Experimental results

Researchers measured Ca(OH)2 (portlandite, P-3m1, 5 atoms per cell) and found that its unit cell volume is 54.28 Å³, or 10.86 Å³ per atom.